DFT results

| crystal | space group | functional | remark | result |
|---|---|---|---|---|
| Li₂ZnGeS₄ | Pc | r2SCAN meta-GGA | signs depend on the cell's orientation | SHG tensor component d<sub>11</sub> -11.5 pm/V; SHG tensor component d<sub>12</sub> 5.44 pm/V; SHG tensor component d<sub>13</sub> 4.21 pm/V; SHG tensor component d<sub>32</sub> 0.66 pm/V; SHG tensor component d<sub>31</sub> -0.61 pm/V; SHG tensor component d<sub>33</sub> -0.23 pm/V |
| P63/mmc C(0001) on I-42m Ag2BaGeS4(110) | - | r²SCAN+rVV10 | this method failed a lab check: work of separation | work of separation (WoS) 0.294 J m⁻² |